DFT results

Task: estimate the DFT (r2SCAN) result for orthorhombic Co5In6 (space group #71).
Answer: formation energy 0.15 eV per atom

Q: What does r2SCANh give for yellow-phase CsSnI3 (space group Pnma)?
A: The formation energy is -1.08 eV per atom.